First-principles data

PET-OMat (a learned potential that was trained on PBE), at its own relaxed structure and not DFT's gives wurtzite InN (space group P63mc) a unit cell volume (Z = 2) of 64.36 Å³. MACE-MPA-0 (machine-learned potential) gives tetragonal SnCdLa2O6 (space group P4/mmm) a cell volume V (10 atoms) of 144.9 Å³.